First-principles data

Crystal	Symmetry	Case	Theory	Remark	Result
C2 BaTi2O5(10-1) on P-4m2 InGaP2(100) [zincblende (110)]	-	-	r2SCAN+rVV10 with HSE06 band edges	-	valence offset (film less substrate) -2.40 eV; conduction offset (film less substrate) -0.61 eV
BrF₂Na	R3̄m	biaxially strained by -3.6% in the (0001) plane	WC	-	computed smallest direct gap 1.146 eV
AlGa₃NP₃	Amm2	-	SevenNet-0 (machine-learned potential)	-	elastic Debye temperature 354.2 K
Ca₂MgO₃	P3̄m1	-	r²SCAN	-	volume 12.3 Å³/atom
ScZrIn	P63/mmc	-	r²SCAN	-	volume 22.7 Å³/atom
RuTiAl	I4mm	+6.75% shear strain between [110] and [001]	PBEsol	-	lowest optical phonon at the zone centre (negative if imaginary) 172.8 cm⁻¹
monoclinic HfTe₃(001) contact on tetragonal LaCuOS(102)	-	-	r2SCAN+rVV10 with HSE06 band edges	this method failed a lab check: a barrier's change between two metals on one substrate	electron barrier 2.22 eV; hole barrier 0.639 eV
rock-salt InSe	-	-	r2SCAN, from the Fermi surface	-	mean plasma frequency 6.53 eV
orthorhombic IrO₃Sr	-	300 K	r²SCAN	-	median free path (heat carriers) 19 nm; median speed (heat carriers) 2.6 km/s; median lifetime (heat carriers) 6.3 ps
Ca₂IO₆Rb	Pnnm	-	r²SCAN	-	energy above hull 0.0 meV/atom; cohesive energy 4.24 eV/atom; density 4.30 g/cm³; formation energy with spin-orbit coupling -1.912 eV/atom
NaPrSe2	R-3m	-	r2SCAN+rVV10	-	electrons per atom (filled shells, Pr 5d) 1.8; electrons per atom (filled shells, Se 4p) 4.8; band centre from the valence band top (filled shells, Se 4p) -1.43 eV
Ag₄In	I4/m	-	TPSS	-	density of states within about 0.4 eV of the Fermi level 0.278 states/eV per atom
ordered BiTa₀.₅Nb₀.₅O₄	C2	-	AM05	doubtful: it includes the strain energy of another functional's geometry	energy of mixing from BiNbO4 and BiTaO4 in the C2/c structure 0.758 meV/atom
In₃Ni₂Ti₃	P6̄2m	-	r²SCAN	-	Curie Weiss temperature 107 K
F₆RbSrTi	Imma	-	r2SCAN+U	-	net moment 0.11 μB/atom
LaZnSi	Imma	-	optB88-vdW	doubtful: it includes the strain energy of another functional's geometry	energy of formation -0.55 eV/atom
ordered LaSn₁.₅Si₀.₅Sb	Fmmm	-	PET-OMat-S (machine-learned potential)	-	shear modulus (Hill average) 25.96 GPa; Young's modulus (Hill average) 67.56 GPa; highest zone-centre vibration of the computed cell 148.4 cm⁻¹; Poisson's ratio (Hill average) 0.301; longitudinal speed of sound in a polycrystal 3.613 km/s; transverse speed of sound in a polycrystal 1.927 km/s
InS	R3̄m	-	r2SCAN shifted to the HSE06 gap	-	refractive index at 589 nm (across c) 3.84; refractive index at 589 nm (along c) 4.39
Cd2STe	Pmn21	at 1.5 GPa	SCAN+rVV10	-	volume 28.5 Å³/atom
Cd₃HgMg₂S₃Te₃	P31m	-	r2SCAN+SOC	-	mean electron mass 0.15 m_e
TiTaMnCo	F-43m	-	r²SCAN	-	interband ε2 (3 eV) 26; interband ε2 (5 eV) 16
Sc8PtAl2	Immm	-	r²SCAN	-	states at the Fermi level per eV per atom of its element (Sc 3d) 0.68; states at the Fermi level per eV per atom of its element (Pt 5d) 0.10; states at the Fermi level per eV per atom of its element (Al 3p) 0.20
Zn2Ga3	P-3m1	-	r²SCAN	-	colour CIELAB (L*) 94; colour CIELAB (a*) 1; colour CIELAB (b*) 1; colour CIELAB (C*) 1
O₅PW	Pna2₁	-	Meep, on r2SCAN+U with the gap of HSE06	-	wire-grid extinction ratio at 365 nm 0.4 dB; wire-grid transmittance at 365 nm 95 %